- Cs7Mg6F19 [C2/m]: DFT-r2SCAN per-atom electron population of the occupied Cs(5p) states 5.9, band center ε_5p − E_VBM of occupied Cs states -4.45 eV, per-atom electron population of the occupied F(2p) states 5.8, band center ε_2p − E_VBM of occupied F states -1.10 eV
- cubic Ga4Ni8Sc3 [#225]: DFT-r2SCAN per-atom electron population of the occupied Ga(4p) states 2.7, centre of gravity of the occupied Ga 4p states with respect to the Fermi energy -3.34 eV
- trigonal ordered YInSe0.5S1.5 [#156]: r2SCAN+rVV10 per-atom electron population of the occupied Y(4d) states 1.8, per-atom electron population of the occupied In(5s) states 1.8, band center ε_5s − E_VBM of occupied In states -3.42 eV, per-atom electron population of the occupied In(5p) states 0.9, per-atom electron population of the occupied Se(4p) states 4.6, band center ε_4p − E_VBM of occupied Se states -2.88 eV
- orthorhombic Sn3Rh2Y3 [#63]: DFT-r2SCAN per-atom electron population of the occupied Y(4d) states 2.0, centre of gravity of the occupied Y 4d states with respect to the Fermi energy -2.11 eV, per-atom electron population of the occupied Rh(4d) states 8.5, centre of gravity of the occupied Rh 4d states with respect to the Fermi energy -2.33 eV, per-atom electron population of the occupied Sn(5s) states 1.3, centre of gravity of the occupied Sn 5s states with respect to the Fermi energy -7.75 eV
- TiFeIrAl [F-43m]: DFT-r2SCAN per-atom electron population of the occupied Ti(3d) states 2.9, band center ε_3d − E_VBM of occupied Ti states -2.77 eV, per-atom electron population of the occupied Fe(3d) states 7.0, band center ε_3d − E_VBM of occupied Fe states -1.52 eV, per-atom electron population of the occupied Ir(5d) states 8.0, band center ε_5d − E_VBM of occupied Ir states -3.79 eV
- orthorhombic GaSeBr [#31]: r2SCAN+rVV10 per-atom electron population of the occupied Ga(4s) states 1.0, band center ε_4s − E_VBM of occupied Ga states -6.92 eV, per-atom electron population of the occupied Ga(4p) states 1.7, per-atom electron population of the occupied Se(4p) states 4.3, band center ε_4p − E_VBM of occupied Se states -2.48 eV, per-atom electron population of the occupied Br(4p) states 5.3
- hexagonal In3Cu2Hf3 [#189]: DFT-r2SCAN per-atom electron population of the occupied Hf(5d) states 3.2, centre of gravity of the occupied Hf 5d states with respect to the Fermi energy -2.08 eV, per-atom electron population of the occupied Cu(3d) states 9.6, centre of gravity of the occupied Cu 3d states with respect to the Fermi energy -3.58 eV, per-atom electron population of the occupied In(5s) states 1.0, centre of gravity of the occupied In 5s states with respect to the Fermi energy -6.19 eV
- Y3Ag2Ga3 [Cmcm]: DFT-r2SCAN per-atom electron population of the occupied Y(4d) states 2.0, centre of gravity of the occupied Y 4d states with respect to the Fermi energy -1.98 eV, per-atom electron population of the occupied Ag(4d) states 9.7, centre of gravity of the occupied Ag 4d states with respect to the Fermi energy -5.30 eV, per-atom electron population of the occupied Ga(4s) states 1.2, centre of gravity of the occupied Ga 4s states with respect to the Fermi energy -6.40 eV
- Cu3ZnCr8Se16 [R3m]: DFT-r2SCAN per-atom electron population of the occupied Se(4p) states 4.6, centre of gravity of the occupied Se 4p states with respect to the Fermi energy -3.03 eV
- cubic Mg3Dy [#225]: DFT-r2SCAN per-atom electron population of the occupied Dy(5d) states 3.2, centre of gravity of the occupied Dy 5d states with respect to the Fermi energy -1.43 eV
- orthorhombic In6Pd6Ba [#71]: DFT-r2SCAN per-atom electron population of the occupied Ba(5p) states 5.9, centre of gravity of the occupied Ba 5p states with respect to the Fermi energy -13.54 eV, per-atom electron population of the occupied Pd(4d) states 9.3, centre of gravity of the occupied Pd 4d states with respect to the Fermi energy -3.02 eV, per-atom electron population of the occupied In(5s) states 1.2, centre of gravity of the occupied In 5s states with respect to the Fermi energy -5.49 eV
- trigonal BiZrHfSb [#164]: r2SCAN+rVV10 per-atom electron population of the occupied Bi(6p) states 3.6, centre of gravity of the occupied Bi 6p states with respect to the Fermi energy -3.15 eV, per-atom electron population of the occupied Sb(5s) states 1.5, centre of gravity of the occupied Sb 5s states with respect to the Fermi energy -10.54 eV, per-atom electron population of the occupied Sb(5p) states 3.7, centre of gravity of the occupied Sb 5p states with respect to the Fermi energy -3.86 eV
- triclinic C8H8Br2N2OSTe [#2]: r2SCAN+rVV10 per-atom electron population of the occupied N(2p) states 3.8, band center ε_2p − E_VBM of occupied N states -3.43 eV, per-atom electron population of the occupied Te(5s) states 1.7, band center ε_5s − E_VBM of occupied Te states -9.48 eV, per-atom electron population of the occupied Te(5p) states 3.0, band center ε_5p − E_VBM of occupied Te states -2.69 eV
- TbTe [Fm-3m]: r2SCAN+rVV10 per-atom electron population of the occupied Tb(5d) states 2.3, per-atom electron population of the occupied Te(5s) states 1.6, centre of gravity of the occupied Te 5s states with respect to the Fermi energy -12.99 eV, per-atom electron population of the occupied Te(5p) states 4.4, centre of gravity of the occupied Te 5p states with respect to the Fermi energy -4.69 eV
- orthorhombic Os2NiCaO8 [#65]: r2SCAN+U per-atom electron population of the occupied Ni(3d) states 8.2, centre of gravity of the occupied Ni 3d states with respect to the Fermi energy -4.06 eV, per-atom electron population of the occupied Os(5d) states 5.1, centre of gravity of the occupied Os 5d states with respect to the Fermi energy -5.24 eV, per-atom electron population of the occupied O(2p) states 4.9, centre of gravity of the occupied O 2p states with respect to the Fermi energy -4.45 eV
- YNiGa6 [P4/mmm]: DFT-r2SCAN per-atom electron population of the occupied Y(4d) states 2.0, centre of gravity of the occupied Y 4d states with respect to the Fermi energy -2.86 eV, per-atom electron population of the occupied Ni(3d) states 8.9, centre of gravity of the occupied Ni 3d states with respect to the Fermi energy -2.44 eV, per-atom electron population of the occupied Ga(4s) states 1.0, centre of gravity of the occupied Ga 4s states with respect to the Fermi energy -7.28 eV
- tetragonal CuPdLa2As2O2 [#115]: DFT-r2SCAN per-atom electron population of the occupied Cu(3d) states 9.7, centre of gravity of the occupied Cu 3d states with respect to the Fermi energy -3.17 eV, per-atom electron population of the occupied As(4s) states 1.7, centre of gravity of the occupied As 4s states with respect to the Fermi energy -11.36 eV, per-atom electron population of the occupied As(4p) states 3.8, centre of gravity of the occupied As 4p states with respect to the Fermi energy -3.28 eV
- rhombohedral Be2PbK2F8 [#166]: DFT-r2SCAN per-atom electron population of the occupied K(3p) states 6.0, band center ε_3p − E_VBM of occupied K states -9.89 eV, per-atom electron population of the occupied Pb(6s) states 1.9, band center ε_6s − E_VBM of occupied Pb states -3.91 eV, per-atom electron population of the occupied Pb(6p) states 0.6, band center ε_6p − E_VBM of occupied Pb states -2.73 eV
- monoclinic ZnIrNi2 [#8]: DFT-r2SCAN per-atom electron population of the occupied Ni(3d) states 8.9, centre of gravity of the occupied Ni 3d states with respect to the Fermi energy -1.95 eV, per-atom electron population of the occupied Ir(5d) states 8.2, centre of gravity of the occupied Ir 5d states with respect to the Fermi energy -3.38 eV, per-atom electron population of the occupied Zn(3d) states 10, centre of gravity of the occupied Zn 3d states with respect to the Fermi energy -7.47 eV
- orthorhombic Ta5Ti5Ge6 [#38]: DFT-r2SCAN per-atom electron population of the occupied Ge(4p) states 3.1, centre of gravity of the occupied Ge 4p states with respect to the Fermi energy -3.61 eV
- orthorhombic Ga2PbBr4 [#65]: r2SCAN+rVV10 per-atom electron population of the occupied Pb(6s) states 2.0, band center ε_6s − E_VBM of occupied Pb states -8.03 eV, per-atom electron population of the occupied Pb(6p) states 1.3, per-atom electron population of the occupied Ga(4s) states 1.9, band center ε_4s − E_VBM of occupied Ga states -3.95 eV, per-atom electron population of the occupied Ga(4p) states 1.0
- orthorhombic Pr6N3S4Br [#62]: DFT-r2SCAN per-atom electron population of the occupied Pr(5d) states 1.7, band center ε_5d − E_VBM of occupied Pr states -2.38 eV, per-atom electron population of the occupied N(2p) states 4.0, band center ε_2p − E_VBM of occupied N states -1.13 eV, per-atom electron population of the occupied S(3p) states 4.7, band center ε_3p − E_VBM of occupied S states -2.28 eV
- NH4InI4 [I41/a]: r2SCAN+rVV10 per-atom electron population of the occupied N(2p) states 4.2, band center ε_2p − E_VBM of occupied N states -8.82 eV, per-atom electron population of the occupied H(1s) states 0.5, band center ε_1s − E_VBM of occupied H states -8.82 eV, per-atom electron population of the occupied In(5s) states 1.0, band center ε_5s − E_VBM of occupied In states -5.69 eV
- monoclinic Ti5S8 [#12]: DFT-r2SCAN per-atom electron population of the occupied Ti(3d) states 2.7, centre of gravity of the occupied Ti 3d states with respect to the Fermi energy -3.32 eV, per-atom electron population of the occupied S(3p) states 4.6, centre of gravity of the occupied S 3p states with respect to the Fermi energy -4.02 eV
- Sr2Ag3Sn6 [P-62m]: DFT-r2SCAN per-atom electron population of the occupied Ag(4d) states 9.8, centre of gravity of the occupied Ag 4d states with respect to the Fermi energy -5.57 eV, per-atom electron population of the occupied Sn(5s) states 1.6, centre of gravity of the occupied Sn 5s states with respect to the Fermi energy -7.32 eV, per-atom electron population of the occupied Sn(5p) states 2.9, centre of gravity of the occupied Sn 5p states with respect to the Fermi energy -2.96 eV
- triclinic RbO2F2 [#2]: r2SCAN+rVV10 per-atom electron population of the occupied Rb(4p) states 6.0, band center ε_4p − E_VBM of occupied Rb states -6.91 eV, per-atom electron population of the occupied O(2p) states 3.5, band center ε_2p − E_VBM of occupied O states -6.14 eV, per-atom electron population of the occupied F(2p) states 5.6, band center ε_2p − E_VBM of occupied F states -0.59 eV
- monoclinic V3RhTe8 [#12]: r2SCAN+rVV10 per-atom electron population of the occupied Rh(4d) states 8.3, centre of gravity of the occupied Rh 4d states with respect to the Fermi energy -2.95 eV, per-atom electron population of the occupied V(3d) states 3.9, centre of gravity of the occupied V 3d states with respect to the Fermi energy -1.70 eV, per-atom electron population of the occupied Te(5s) states 1.9, centre of gravity of the occupied Te 5s states with respect to the Fermi energy -11.23 eV
- monoclinic GdTlP4O12 [#15]: DFT-r2SCAN per-atom electron population of the occupied Tl(6s) states 1.9, band center ε_6s − E_VBM of occupied Tl states -1.91 eV, per-atom electron population of the occupied Tl(6p) states 0.4, band center ε_6p − E_VBM of occupied Tl states -2.92 eV, per-atom electron population of the occupied Gd(5d) states 1.1, band center ε_5d − E_VBM of occupied Gd states -3.75 eV
- monoclinic C2H10ClN2O2P [#4]: r2SCAN+rVV10 per-atom electron population of the occupied O(2p) states 5.0, band center ε_2p − E_VBM of occupied O states -2.09 eV, per-atom electron population of the occupied N(2p) states 3.9, band center ε_2p − E_VBM of occupied N states -7.00 eV, per-atom electron population of the occupied Cl(3p) states 5.7, band center ε_3p − E_VBM of occupied Cl states -0.50 eV
- Y5BiP6 [C2/m]: DFT-r2SCAN per-atom electron population of the occupied Y(4d) states 1.9, per-atom electron population of the occupied Bi(6s) states 1.9, band center ε_6s − E_VBM of occupied Bi states -10.30 eV, per-atom electron population of the occupied Bi(6p) states 2.3, per-atom electron population of the occupied P(3p) states 4.0, band center ε_3p − E_VBM of occupied P states -2.18 eV
- monoclinic ordered Rb0.5K0.5VO3 [#15]: DFT-r2SCAN per-atom electron population of the occupied O(2p) states 4.8, band center ε_2p − E_VBM of occupied O states -1.80 eV
- tetragonal VCrAsO6 [#102]: r2SCAN+U per-atom electron population of the occupied As(4p) states 1.1, band center ε_4p − E_VBM of occupied As states -6.75 eV, per-atom electron population of the occupied O(2p) states 4.9, band center ε_2p − E_VBM of occupied O states -3.88 eV